Formula  Space group  System  Method  Result
cesium rubidium neptunium oxide Cs₂Rb₃NpO₆  C2/m  -  r2SCAN  average Cs Bader charge 0.83 e; average Rb Bader charge 0.84 e; average Np Bader charge 2.85 e; average O Bader charge -1.17 e
Ca2Au7Ge2  C2/m  -  r2SCAN  spectral width of the indefinite-permittivity range 0.00 eV; average imaginary part of the interband relative permittivity (800–2500 nm) 45
N2 O1 Ti2  I4/mmm  constrained to the Hf₂N₂O lattice  PBEsol  frequency of the lowest Γ-point optical mode (negative values denote imaginary frequencies) -147.8 cm⁻¹
n-decane (C₁₀H₂₂)  -  -  r2SCAN+rVV10  hole effective mass along a direction 14° from [111] 2.3 m0; hole effective mass along a direction 34° from [111̄] 5.4 m0; hole effective mass along a direction 14° from [11̄0] 10 m0